Calculations on the interface between TiGa3 and aluminum nitride (0001) with r2SCAN with HSE06 band edges (remark: this method failed its lab check) yield an electron barrier of 2.69 eV and a hole barrier of 2.91 eV.